Compound; Symmetry; Theory; Critical temperature Tc (Coulomb pseudopotential μ* = 0.10) [K]; Critical temperature Tc (Coulomb pseudopotential μ* = 0.16) [K]
Heusler ScPd2Sn; Fm-3m; PBEsol + SOC; 3.3; 1.9